We ran r2SCAN+rVV10 on O7 Pd1 Ta2 in Cmmm and found that its cell volume V (Z = 2) is 265.2 Å³.
When U3AsN4 in P4/mmm is calculated with DFT (r2SCAN), the unit cell volume is 122.8 Å³, the number of atoms in the cell is 8 and the volume per atom is 15.35 Å³.
We ran hybrid DFT (HSE06) on Ag2 Ge1 Te3 in Cc and found that its unit cell volume is 757.0 Å³ and its number of atoms in the cell is 24.
We ran HISS on B2 Fe5 Pd1 in Immm (remark: doubtful: it relaxed to a cell whose proportions differ from the given one's by over 8%) and found that its unit-cell volume (Z = 2) is 188.5 Å³.
We ran DFT-PBEsol on Al1 As1 P1 Sb1 in Cm and found that its unit cell volume (24 atoms) is 574.9 Å³.
We ran PET-OMat-S (machine-learned potential) on C1 N2 Zr3 in C2/m and found that its conventional cell volume (24 atoms) is 298.6 Å³.
We ran DFT (LDA) on Sb2 Te3 in R-3c and found that its volume of the conventional unit cell (hexagonal axes) is 1027 Å³ and its number of formula units Z is 6.
When Nb1 O2 in R-3m is calculated with r2SCAN+rVV10, the unit-cell volume (hexagonal axes) is 103.5 Å³ and the number of formula units Z is 3.
When Ir1 Pt2 Rh1 in F222 is calculated with DFT-PBEsol, the cell volume V is 230.0 Å³ and the number of atoms in the cell is 16.
When La1 Mn1 P2 Ru1 in C2 is calculated with DFT (r2SCAN), the cell volume V is 506.0 Å³, the number of formula units Z is 6 and the volume per atom is 16.87 Å³.
When W1 Zn7 in Fm-3m is calculated with hybrid DFT (HSE06), the unit cell volume (32 atoms) is 471.3 Å³.
When N2 O3 in P2_12_12_1 is calculated with r2SCAN+D4, the cell volume (Z = 4) is 280.2 Å³ and the volume per atom is 14.01 Å³.
We ran DFT-PBEsol on ZrTiN2 in P4/mmm and found that its unit-cell volume (4 atoms) is 42.83 Å³.
When K1 Rb3 Se2 in P-4m2 is calculated with WC, the volume of the conventional unit cell is 245.2 Å³ and the number of formula units Z is 1.
When YRu2Zn3 in P6/mmm is calculated with DFT (r2SCAN), the cell volume is 98.28 Å³ and the number of formula units Z is 1.
We ran DFT-PBEsol on ordered Ga3.5Al0.5NAs3 in R3 and found that its unit cell volume (hexagonal axes, 48 atoms) is 858.7 Å³.
When Cs in I4_1/amd is calculated with DFT (r2SCAN), the unit cell volume (4 atoms) is 504.4 Å³.
When In1 Pt1 Ti1 in P6_3/mmc is calculated with r2SCAN+rVV10, the volume of the unit cell is 102.8 Å³ and the number of formula units Z is 2.
When Ag2 As1 Li2 Sb3 Sn2 in Fmm2 is calculated with PBE+D3, the unit cell volume is 1060 Å³ and the number of formula units Z is 4.
When (CH4N2)(C2N2S4) in P1 is calculated with r2SCAN+D3, the unit cell volume is 230.1 Å³, the number of formula units Z is 1 and the volume per atom is 15.34 Å³.
When luzonite-type Al0.25Ga0.75As is calculated with GFN1-xTB (tight binding), the unit cell volume is 187.1 Å³ and the number of atoms in the cell is 8.
When C2H4CdN8O2 in P-1 is calculated with r2SCAN+rVV10, the cell volume V is 680.7 Å³ and the number of formula units Z is 4.
We ran hybrid DFT (HSE06) on Ag2 S4 Si1 Zn1 in I-4 and found that its unit cell volume (Z = 2) is 337.2 Å³ and its volume per atom is 21.08 Å³.
When Pd1 Si1 in P4/nmm is calculated with PET-OMAD-S (machine-learned potential), the unit cell volume (4 atoms) is 55.91 Å³ and the volume per atom is 13.98 Å³.
We ran DFT (r2SCAN) on Bi1 Li5 O1 in Cmme and found that its cell volume V (28 atoms) is 431.5 Å³ and its volume per atom is 15.41 Å³.
We ran DFT (r2SCAN) on Mn2 Ni1 S4 in Fd-3m and found that its unit cell volume is 947.5 Å³, its number of formula units Z is 8 and its volume per atom is 16.92 Å³.
When Nb1 Se2 in Cm is calculated with PBE+D3(BJ), the unit cell volume (Z = 2) is 125.7 Å³.
When Al1 In2 O6 Sc1 in P4/mmm is calculated with PET-OMAD-S (machine-learned potential), the unit cell volume is 113.9 Å³ and the number of atoms in the cell is 10.
We ran SCAN on rock-salt InN and found that its cell volume (Z = 4) is 100.0 Å³.
We ran hybrid DFT (HSE06) on Au3 Ba8 Cu3 Zn2 in P1 and found that its conventional cell volume (16 atoms) is 568.7 Å³.
We ran DFT (r2SCAN) on Hf2Ir5Sn in Pbam and found that its cell volume V (Z = 2) is 257.3 Å³ and its volume per atom is 16.08 Å³.
We ran r2SCAN+rVV10 on Ba3YInS6 in R-3c and found that its cell volume (hexagonal axes, Z = 6) is 1747 Å³ and its volume per atom is 26.47 Å³.